First-principles data

When amorphous tantalum barium oxide (Ba/(Ta+Ba) = 0.05) is calculated with r2SCAN+rVV10 (remark: a learned potential made the glass), the density (d) is 7.405 g/cm3, the Young's modulus (Y) is 87.575 GPa, the average cation coordination number is 5.859, the average bond distance is 2.030 Å and the formation energy per atom (E_form) is -3.049 eV/atom.
When monoclinic Ag₆Au₂Ga in C2/m is calculated with DFT-r2SCAN, the theoretical density is 11.8 g/cm3.